Computed values

[optB86b-vdW] ZnRhHf4 [#123]: unit cell volume (6 atoms) = 113.1 Å³
[PBEsol] Hg2MgS3 [#119]: unit cell volume (12 atoms) = 293.4 Å³
[AM05] SiGe7 [Pmm2]: unit cell volume = 182.1 Å³, number of formula units Z = 1
[r²SCAN+rVV10] AcKSiSe4 [#4]: unit cell volume (Z = 2) = 414.7 Å³